Simulation summary

* Gd3RbNa2S6 in C2/m: SevenNet-0 (machine-learned potential) (remark: without LO-TO splitting) top optical phonon 266 cm-1